Simulation summary

With r2SCAN+rVV10, we obtain for amorphous Sn45Zn28Ga19In8 oxide (remark: a learned potential made the glass) a Cahill-Pohl minimum thermal conductivity at 300 K of 0.96 W/(m·K), a high-temperature amorphous limit of thermal conductivity (Cahill–Pohl) of 1.1 W/(m·K), a longitudinal acoustic (LA) sound velocity v_LA of 5.12 km/s and a transverse sound velocity v_t of 2.64 km/s.